Simulation summary

Within HSE06, Mg30TiVO32 (space group P4/mmm) is found to have a sizes of the largest moments within atomic spheres (V) of 2.19 μB and a sizes of the largest moments within atomic spheres (Ti) of 1.29 μB.

Within HSE06, RbMnRuCl6 (space group #149) is found to have a sizes of the largest moments within atomic spheres (Mn) of 4.48 μB and a sizes of the largest moments within atomic spheres (Ru) of 0.75 μB.

CuZn(SeO3)2 (space group #14) was studied in HSE06, where its sizes of the largest moments within atomic spheres (Cu) equals 0.77 μB.

Within HSE06, RbK2(CO3)2 (space group #166) is found to have a sizes of the largest moments within atomic spheres (O) of 0.11 μB.

Within HSE06, BaCeCl4 (space group #15) is found to have a sizes of the largest moments within atomic spheres (Ce) of 1.03 μB.

AgSnF6 (space group #2) was studied in HSE06, where its sizes of the largest moments within atomic spheres (Ag) equals 0.67 μB.

K2NbBr4F2 (space group C2/m) was studied in HSE06, where its sizes of the largest moments within atomic spheres (Nb) equals 0.42 μB.

Within HSE06, Mn3O5F (space group #12) is found to have a sizes of the largest moments within atomic spheres (Mn) of 3.36 μB and a sizes of the largest moments within atomic spheres (O) of 0.11 μB.

CuNi2(PO4)2 (space group #2) was studied in HSE06, where its sizes of the largest moments within atomic spheres (Ni) equals 1.72 μB and its sizes of the largest moments within atomic spheres (Cu) equals 0.76 μB.

NaBiCo2F8 (space group #65) was studied in HSE06, where its sizes of the largest moments within atomic spheres (Co) equals 2.65 μB.

NiIn2PuO8 (space group C2/m) was studied in HSE06, where its sizes of the largest moments within atomic spheres (Pu) equals 1.17 μB and its sizes of the largest moments within atomic spheres (Ni) equals 0.97 μB.

Within HSE06, Li2CoCrO4 (space group #10) is found to have a sizes of the largest moments within atomic spheres (Cr) of 2.43 μB.